Calculated properties

r2SCAN gives AuSn4 with 2/4 substitution of Au atoms by Pd a volumetric change from elements to compound of -2.05 %, an enthalpy of formation from the elements of -0.1646 eV/atom and an energy relative to competing phases of 0.0126 eV/atom.